DFT results

According to r2SCAN with HSE06 band edges, the ZrNi₂Si₂/Si(111) metal-semiconductor junction (remark: this method failed its lab check) has an electron barrier of 0.49 eV and a hole barrier of 0.63 eV.

At the r2SCAN with HSE06 band edges level, the AuGa₂/GaAs(001) metal-semiconductor junction (remark: this method failed a lab check: a barrier's change between two contacts on one III–V crystal; this method failed a lab check: a barrier's change between two nitrides or other such compounds on Si or Ge) shows an electron barrier of 0.851 eV and a hole barrier of 0.374 eV.

At the r²SCAN level, the Sc₃Si₅(112̄0)/Si(001) interface (remark: an idealized interface; this method failed its lab check) shows an electron barrier of 0.06 eV and a hole barrier of 0.71 eV.

According to r2SCAN+rVV10 with HSE06 band edges, InTaO₄(010) contacted by TaSi₂(101̄1) (remark: this method failed a lab check: a barrier's change between two metals on one substrate) has an electron barrier of 1.24 eV and a hole barrier of 4.12 eV.

According to r2SCAN+rVV10 with HSE06 band edges, LiF(100) contacted by Ni(100) (remark: this method failed a lab check: a barrier's change between two metals on one substrate) has an electron barrier of 5.92 eV and a hole barrier of 5.93 eV.

At the r2SCAN+rVV10 with HSE06 band edges level, Ti(0001)/HfSe₂ monolayer (remark: this method failed a lab check: a barrier's change between two contacts, against spectra) shows an electron barrier of 0.426 eV and a hole barrier of 0.71 eV.

At the r2SCAN with hybrid band edges level, amorphous Zn0.8Ta0.2O1.3 on InSb (remark: a learned potential made the glass; this method failed its lab check) shows an electron barrier of 1.442 eV and a hole barrier of 2.807 eV.

At the r2SCAN+rVV10 with HSE06 band edges level, Ni(111) on Ca-ended CaSnO3(010) (orthorhombic perovskite structure) shows an electron barrier of 0.72 eV.

According to r2SCAN with hybrid band edges, amorphous Y0.9Al0.1O1.5 on Si (remark: a learned potential made the glass; this method failed its lab check) has an electron barrier of 1.835 eV and a hole barrier of 2.892 eV.

At the r2SCAN with hybrid band edges level, La₀.₉Hf₀.₁O₁.₅₅ on SiGe (remark: a learned potential made the glass; this method failed its lab check) shows an electron barrier of 2.165 eV and a hole barrier of 2.112 eV.

At the r2SCAN with HSE06 band edges level, the TaGe₂/Ge(110) metal-semiconductor junction shows an electron barrier of 0.549 eV and a hole barrier of 0.104 eV.

According to r2SCAN+rVV10 with HSE06 band edges, Mg₂Ge(111) contacted by Ta₄AlC₃(0001) (remark: this method failed a lab check: a barrier's change between two metals on one substrate) has an electron barrier of -0.18 eV and a hole barrier of 0.60 eV.

According to r2SCAN with HSE06 band edges, Ti3AlC2 on GaN(10-10) (remark: this method failed its lab check) has an electron barrier of 0.71 eV and a hole barrier of 2.44 eV.

According to r2SCAN+rVV10 with HSE06 band edges, Na₂S(111) contacted by Zn(0001), lattice match 3 (remark: this method failed a lab check: a barrier's change between two metals on one substrate) has an electron barrier of 0.944 eV and a hole barrier of 2.64 eV.

At the r2SCAN with HSE06 band edges level, the Pb/4H-SiC(0001̄) metal-semiconductor junction (remark: this method failed its lab check) shows an electron barrier of 2.77 eV and a hole barrier of 0.37 eV.

According to r2SCAN with HSE06 band edges, the Ni₂B/CdZnTe₂(001) metal-semiconductor junction (remark: this method failed its lab check) has an electron barrier of 0.93 eV and a hole barrier of 0.55 eV.

At the r2SCAN with hybrid band edges level, Be₀.₉Si₀.₁O₁.₁ on 4H-SiC (remark: a learned potential made the glass; this method failed a lab check: barrier for electrons) shows an electron barrier of 2.287 eV.

At the r2SCAN with HSE06 band edges level, Zr3Cu4Si2 on BAs(001) (remark: this method failed its lab check) shows an electron barrier of 1.04 eV and a hole barrier of 0.72 eV.

According to r2SCAN with HSE06 band edges, the TiSi₂/Si(111) metal-semiconductor junction, with interfacial S (remark: this method failed its lab check) has an electron barrier of 0.42 eV and a hole barrier of 0.70 eV.

At the r2SCAN with HSE06 band edges level, the ZrRuSi/GaN(0001̄) metal-semiconductor junction (remark: this method failed its lab check) shows an electron barrier of 1.09 eV and a hole barrier of 2.06 eV.

At the r2SCAN with HSE06 band edges level, the MoB/β-Ga₂O₃(001) metal-semiconductor junction (remark: this method failed its lab check) shows an electron barrier of 0.35 eV and a hole barrier of 3.84 eV.

At the r2SCAN with HSE06 band edges level, the NbPt₂/diamond(001) metal-semiconductor junction (remark: this method failed its lab check) shows an electron barrier of 4.21 eV and a hole barrier of 1.09 eV.

According to r2SCAN with HSE06 band edges, the Eu/ZnO(0001̄) metal-semiconductor junction (remark: this method failed its lab check) has an electron barrier of -0.34 eV and a hole barrier of 2.84 eV.

At the r2SCAN+rVV10 with HSE06 band edges level, YScO₃(001) contacted by CuAu₃(110) (remark: this method failed a lab check: a barrier's change between two metals on one substrate) shows an electron barrier of 4.05 eV and a hole barrier of 2.25 eV.